{"compound": "InSn4S5", "space_group": "I4/m, #87", "method": "r²SCAN", "ρλ along the worst axis [×10⁻¹⁶ Ω m²]": 54.9}
{"compound": "MgCu5In7", "space_group": "Imm2, #44", "method": "r²SCAN", "ρλ along the worst axis [×10⁻¹⁶ Ω m²]": 16.8}
{"compound": "Ag3Zn2", "space_group": "Immm, #71", "method": "r²SCAN", "ρλ along the worst axis [×10⁻¹⁶ Ω m²]": 12.1}
{"compound": "VCrC", "space_group": "P21212", "method": "r²SCAN", "ρλ along the worst axis [×10⁻¹⁶ Ω m²]": 29.6}
{"compound": "YSc3Rh", "space_group": "Pmmn, #59", "method": "r²SCAN", "ρλ along the worst axis [×10⁻¹⁶ Ω m²]": 38.3}
{"compound": "Zr2Cu2GeSiAs2", "space_group": "P-4m2, #115", "method": "r²SCAN", "ρλ along the worst axis [×10⁻¹⁶ Ω m²]": 69.7}
{"compound": "Ta3Pd2", "space_group": "I4/mmm, #139", "method": "r²SCAN", "ρλ along the worst axis [×10⁻¹⁶ Ω m²]": 22.8}
{"compound": "CaY3As4", "space_group": "P2/c, #13", "method": "r2SCAN+rVV10", "ρλ along the worst axis [×10⁻¹⁶ Ω m²]": 40.9}
{"compound": "Ba2In7Ge", "space_group": "P-4m2, #115", "method": "r²SCAN", "ρλ along the worst axis [×10⁻¹⁶ Ω m²]": 144}
{"compound": "Sr2Zn3In6", "space_group": "P-62m, #189", "method": "r²SCAN", "ρλ along the worst axis [×10⁻¹⁶ Ω m²]": 44.5}
{"compound": "Ti5Mo2Rh", "space_group": "Pbam, #55", "method": "r²SCAN", "ρλ along the worst axis [×10⁻¹⁶ Ω m²]": 21.1, "spin polarisation of the current [%]": 14}
{"compound": "La6Ga5Al", "space_group": "Immm, #71", "method": "r²SCAN", "ρλ along the worst axis [×10⁻¹⁶ Ω m²]": 28.2}